Q: What does GFN1-xTB (tight binding) give for CuPt-ordered InAlP₂ (space group R3m, #160)?
A: The unit-cell volume (hexagonal axes) is 285.5 Å³ and the number of formula units Z is 3.

Task: estimate the DFT (PBE) result for AlNi (space group C2/m, #12).
Answer: unit-cell volume (Z = 6) 148.9 Å³